Calculated properties

* Ga₈BiAs₇ (space group F4̄3m, No. 216): r2SCAN unit cell volume 1524 Å³, number of atoms in the cell 64
* Cu₂HgSiSe₄ (space group I4̄2m, No. 121): HISS unit-cell volume 359.8 Å³, number of atoms in the cell 16
* RePt₈ (space group I4/mmm, No. 139): GFN1-xTB (tight binding) unit cell volume 311.2 Å³, number of atoms in the cell 18
* CrMnB₂ (space group Amm2, No. 38): r2SCAN unit cell volume 66.96 Å³, number of formula units Z 2
* Mg₃ZrIr₄ (space group P4/mmm, No. 123): r2SCAN conventional cell volume 123.8 Å³, number of formula units Z 1
* InSiS3 (space group P-31m): optB86b-vdW volume of the unit cell 218.7 Å³, number of formula units Z 2
* Cd₂ZnBe₇Te₁₀ (space group P1, No. 1): r2SCAN+rVV10 unit cell volume (20 atoms) 500.2 Å³
* VTaC₂ (space group R3̄m, No. 166): PBE unit cell volume (hexagonal axes) 122.4 Å³, number of atoms in the cell 12